Calculated properties

DFT-PBE run on Fe3Ga (space group Pm-3n) finished: unit cell volume (8 atoms) = 97.60 Å³